[r2SCAN+D3(BJ)-ATM] Li3Lu2ScTe6 (space group P-31m): unit-cell volume (Z = 1) = 318.9 Å³
[DFT (PBEsol)] RuIrCo (space group P3m1): volume of the conventional unit cell = 38.26 Å³, number of atoms in the cell = 3
[DFT-LDA] alpha-SnO (space group P4/nmm): cell volume = 66.74 Å³, number of atoms in the cell = 4
[DFT (PBEsol)] In4Al3As2P5 (space group R3m): unit cell volume (hexagonal axes) = 1005 Å³, number of atoms in the cell = 42